First-principles data

Within r2SCAN+rVV10, MoSSe monolayer (Se side down) in contact with Mg(0001) is found to have an ideal work of separation (unrelaxed) of 0.504 J m⁻², an interface distance d of 2.80 angstrom, a work function Φ of the contact of 3.85 eV and a vacuum level with the sheet relative to that without it of 1.09 eV.